When ScInBiO2 (space group I4mm) (+2.4% equibiaxial strain in (001)) is calculated with vdW-DF, the density of states within about 0.2 eV of the Fermi level is 0.241 states/eV per atom.
We ran r²SCAN+rVV10 on PbS3 (space group P21/m) and found that its volume is 25.4 Å³/atom.